Simulation summary

[r²SCAN] europium titanium oxide (Pm-3m): maximum sphere-projected spin moment = 6.68 μB
[r²SCAN] Zr₃Mn₂Ga (P4/mmm): Zr 4d PDOS per atom integrated over occupied states = 3.3, band center ε_4d − EF of occupied Zr states = -1.64 eV, Mn 3d PDOS per atom integrated over occupied states = 5.6, band center ε_3d − EF of occupied Mn states = -2.53 eV, Ga 4s PDOS per atom integrated over occupied states = 1.1, band center ε_4s − EF of occupied Ga states = -6.75 eV
[r²SCAN] Mg₂RhSn₂ (C2/m): g(EF) = 0.37 per eV per atom
[r²SCAN] Ba₃Ag₂Zn₉ (Immm): g(EF) = 0.57 per eV per atom
[r2SCAN+rVV10] digallium tritelluride (Imm2), at 600 K: median mean free path of heat-carrying phonons = 12 nm, median velocity of the phonons responsible for heat conduction = 1.5 km s⁻¹, median τ of heat-carrying phonons = 8.2 ps
[r2SCAN+rVV10] SrCaAg2I6 (R-3): cell volume per atom = 39.6 A^3/atom
[r2SCAN+U] CaTiF₅ (C2/c): Pugh's ratio B/G = 2.51, longitudinal sound velocity = 6.39 km s⁻¹, vt = 3.26 km s⁻¹, vm = 3.65 km s⁻¹, θD = 441 K, κph,min = 1.2 W/(m·K)
[r²SCAN] Ba₃Pd₂Ga₃ (Cmcm): unscreened Drude ħω_p = 2.86 eV, minimum unscreened plasma energy over polarizations = 2.03 eV, lowest volume plasmon energy Ep = 9.78 eV, −Re(ε)/Im(ε) at a wavelength of 633 nm = 0.43, solar-weighted absorptance of an optically thick sample = 42 %, fraction of daylight transmitted by a 10-nm-thick film = 38 %
[r²SCAN] Au4Zn3In (Pmma): ε″ (interband, 0.5 eV) = 48, ε″ (interband, 0.75 eV) = 28, ε″ (interband, 1 eV) = 26, ε″ (interband, 1.25 eV) = 27, ε″ (interband, 1.5 eV) = 27, ε″ (interband, 2 eV) = 21
[r²SCAN] NbWMo₂ (Immm): plasma frequency = 7.02 eV, Fermi velocity vF (rms) = 8.61 ×10⁵ m/s, ρλ = 9.21 ×10⁻¹⁶ Ω m², minimum plasma frequency = 6.44 eV, maximum plasma frequency = 7.41 eV, product of resistivity and electron mean free path along the most favourable axis = 8.18 ×10⁻¹⁶ Ω m²
[HSE] tetragonal yttrium oxyfluoride, oxygen vacancy defect (remark: further charges may be stable): (2+/+) level relative to the valence band maximum = 4.18 eV, (2+/+) level's depth below the conduction band minimum = 2.46 eV, (+/0) level relative to the valence band maximum = 4.60 eV, (+/0) level's depth below the conduction band minimum = 2.04 eV, (0/-) level relative to the valence band maximum = 6.04 eV, (0/-) level's depth below the conduction band minimum = 0.60 eV
[r²SCAN] Sr₃Ce₂PaN₆ (C2/m): D(EF) with spin-orbit interaction = 0.64 per eV per atom
[r2SCAN+rVV10] Cs2BaIn2I6 (C2/m): electric field gradient (EFG) Vzz at cesium nuclei = -3.61 ×10²¹ V/m², cesium electric field gradient (EFG) asymmetry parameter = 0.61, Cs quadrupolar coupling constant CQ (absolute value) = 0.299 MHz, highest Cs NQR frequency = 0.062 MHz, electric field gradient (EFG) Vzz at barium nuclei = -2.75 ×10²¹ V/m², barium electric field gradient (EFG) asymmetry parameter = 0.82
[r²SCAN] Ba₆Tl₅ (Immm): ΔEf = -0.49 eV per atom
[r2SCAN+rVV10] MgS(100) on ZnO(10-10): interfacial work of separation = 0.965 J/m^2, minimum interfacial distance = 2.07 Å, interfacial dipole shift = -0.482 eV
[r2SCAN + SOC] Cd₅TeS₄ (I-4m2), conduction electrons (remark: The undoped crystal's own electrons and holes change the coefficient by 10 μV/K or more up to 10¹⁸ per cm³ at 900 K, and the second set's often at heavier doping and lower temperature too. Those values hang on the gap, and on giving electrons and holes the same relaxation time. r2SCAN usually makes a gap too narrow. HSE06 gives these bands a gap of 1.21 eV): maximum S²σ/τ at 300 K = 1.4 ×10¹⁰ W/(m K² s), maximum S²σ/τ at 600 K = 4.0 ×10¹⁰ W/(m K² s), maximum S²σ/τ at 900 K = 7.2 ×10¹⁰ W/(m K² s)